DFT results

With r2SCAN+rVV10, we obtain for the (001) surface of CdW2S7 [C2] an E$_{surf}$ of 0.1 J m⁻². With r²SCAN, we obtain for As1 Cu1 Mg1(311) [No. 216] an E$_{surf}$ of 1.0 J m⁻². Calculations on C4 Cs4 Cu1 Rh1(11$\bar{2}$0) [No. 164] (thickness t = 5.6 Å) with LDA (remark: doubtful: it includes the strain energy of another functional's geometry) yield an E$_{surf}$ of 0.3 J m⁻². With PET-OMat-S (machine-learned potential), we obtain for ordered Si$_{1.5}$Ge$_{0.5}$C(100) [No. 119] (thickness t = 8.2 Å) an E$_{surf}$ of 1.2 J m⁻². With vdW-DF-cx, we obtain for the (001) surface of rock-salt PbTe [Fm-3m] (6.4 Å film) (remark: doubtful: it includes the strain energy of another functional's geometry) an E$_{surf}$ of 0.3 J m⁻². Calculations on ordered Sn$_{2.5}$Ge$_{0.5}$C$_2$(11$\bar{2}$0) [No. 160] (thickness t = 3.7 Å) with r2SCAN+D3(BJ)+SOC (remark: doubtful: it includes the strain energy of another functional's geometry) yield an E$_{surf}$ of 1.1 J m⁻². Calculations on Cs1 Ni2 S2(103) [No. 139] with PBE yield an E$_{surf}$ of 0.2 J m⁻². Calculations on Cu1 Se1(110) [No. 216] (thickness t = 9.6 Å) with PBE+D3 (remark: doubtful: it includes the strain energy of another functional's geometry) yield an E$_{surf}$ of 0.7 J m⁻². With PET-OMAD-S (machine-learned potential), we obtain for the (010) surface of Hf2ZrCN2 [Imm2] (6.9 Å film) an E$_{surf}$ of 1.6 J m⁻². Experimentally, the (110) surface of GaP (F-43m) has a surface energy of 1.9 J/m² (zinc-blende, (110) face). With PBEsol+D3(BJ), we obtain for zinc-blende GaP(110) (thickness t = 7.8 Å) (remark: doubtful: it includes the strain energy of another functional's geometry) an E$_{surf}$ of 1.2 J m⁻². Calculations on Ag3 Cd1 La3 Mg2(140) [No. 38] with r²SCAN yield an E$_{surf}$ of 0.9 J m⁻². In experiments on CdO (Fm-3m), the mean surface energy is 0.5 J/m² (rough surface enthalpy from heat of dissolution of powder, heat of solution calorimetry). With revPBE, we obtain for the (110) surface of CdO [Fm-3m] (11.7 Å film) (remark: doubtful: it includes the strain energy of another functional's geometry) an E$_{surf}$ of 1.0 J m⁻². Calculations on Mg5 O6 Zn1(100) [No. 12] (thickness t = 13.6 Å) with PBE yield an E$_{surf}$ of 2.1 J m⁻². With r2SCAN+rVV10, we obtain for Ca1 Cl7 Cs3 Sn1(101) [No. 107] an E$_{surf}$ of 0.2 J m⁻². With PET-OMAD-S (machine-learned potential), we obtain for the (001) surface of B20 PtAl [P213] (9.8 Å film) an E$_{surf}$ of 1.6 J m⁻². Calculations on Ag1 Ba2 Si2 Y1(001) [No. 115] with r2SCAN+rVV10 yield an E$_{surf}$ of 0.4 J m⁻². With SCAN, we obtain for the (100) surface of RbGeCl3 [P21/m] (10.9 Å film) (remark: doubtful: it includes the strain energy of another functional's geometry) an E$_{surf}$ of 0.1 J m⁻². Calculations on C1 Hf1 N2 Ti2(010) [No. 44] (thickness t = 4.3 Å) with r²SCAN yield an E$_{surf}$ of 1.7 J m⁻². When InAs (F-43m) is measured, the surface energy is 0.43 J/m² (single crystal, (110) face, indentation). With PET-MAD-S 1.6 (machine-learned potential), we obtain for B1 InAs(001) (thickness t = 14.1 Å) an E$_{surf}$ of 0.4 J m⁻². With MACE-MPA-0 (machine-learned potential), we obtain for the (001) surface of PtSiS [P213] (5.8 Å film) an E$_{surf}$ of 0.3 J m⁻². Calculations on Mo1 N2 Ta1(10$\bar{1}$0) [No. 164] (thickness t = 4.9 Å) with PET-OMat-S (machine-learned potential) yield an E$_{surf}$ of 1.7 J m⁻². Calculations on the (001) surface of rock-salt PbSe [Fm-3m] (9.2 Å film) with PBE (remark: doubtful: it includes the strain energy of another functional's geometry) yield an E$_{surf}$ of 0.3 J m⁻². With r²SCAN, we obtain for the (110) surface of NbFeSb [F-43m] (10.4 Å film) an E$_{surf}$ of 2.1 J m⁻². With PBEsol, we obtain for C2 Hf1 Ta1(11$\bar{2}$0) [No. 166] (thickness t = 9.6 Å) an E$_{surf}$ of 3.8 J m⁻². Calculations on Ni1 Si2(100) [No. 140] (thickness t = 11.0 Å) with PBEsol yield an E$_{surf}$ of 1.4 J m⁻². With PBE, we obtain for Au2 S3(010) [No. 43] (thickness t = 7.2 Å) an E$_{surf}$ of 0.3 J m⁻². Calculations on fluorite-type Al$_2$Au(111) (thickness t = 17.3 Å) with LDA (remark: doubtful: it includes the strain energy of another functional's geometry) yield an E$_{surf}$ of 1.3 J m⁻². With MACE-MPA-0 (machine-learned potential), we obtain for C1 Li2 N2(100) [No. 139] (thickness t = 7.4 Å) an E$_{surf}$ of 0.5 J m⁻². With r2SCAN+rVV10, we obtain for the (001) surface of CsPd2P2 [I4/mmm] an E$_{surf}$ of 0.5 J m⁻². With r2SCAN+rVV10, we obtain for the (0001) surface of RbHf2N3 [P-3m1] (another cut) (remark: may be polar) an E$_{surf}$ of 2.2 J m⁻². Calculations on the (101) surface of marcasite FeS2 [Pnnm] (no spin) with r2SCAN+rVV10 yield an E$_{surf}$ of 1.3 J m⁻².